Calculated properties

## ZrCo2Sb (P63/mmc)
DFT (r2SCAN) results
cell volume: 123.8 Å³
number of formula units Z: 2

## Mo3P (I-42m)
DFT (r2SCAN) results
cell volume: 463.5 Å³
number of formula units Z: 8
volume per atom: 14.48 Å³

## BeAl2Si34C36 (Cm)
DFT (r2SCAN) results
cell volume (146 atoms): 1507 Å³
volume per atom: 10.32 Å³

## Zr2Pt2Cu2InAl (P-4m2)
DFT (r2SCAN) results
cell volume: 132.6 Å³
number of formula units Z: 1
volume per atom: 16.57 Å³

## K2CuP (Cmcm)
r2SCAN+rVV10 results
cell volume: 406.9 Å³
number of formula units Z: 4

## CaPd2GaGe (P4/nmm)
DFT (r2SCAN) results
cell volume (10 atoms): 186.6 Å³

## TiNbRu4Al2 (Pmm2)
SevenNet-l3i5 (machine-learned potential) results
cell volume (8 atoms): 119.3 Å³

## SnGe3 (P3m1)
DFT (r2SCAN) results
cell volume (4 atoms): 103.2 Å³